First-principles data

According to the study of adsorption in HSE06 (starting from r2SCAN+rVV10's structures), monoclinic ordered GeTe$_{0.75}$Se$_{0.25}$ (010) (P2/c, No. 13) has an O adsorption energy (HSE06) of 1.58 eV.